First-principles data

CrHfNSe₂ (P1̄, #2) by r2SCAN+rVV10 (remark: the magnetic order is undecided) => net moment 3.0 μB per formula unit
CNa₃O₇PV (P2₁/m, #11) by r2SCAN+U => total magnetic moment 0.00 μB per formula unit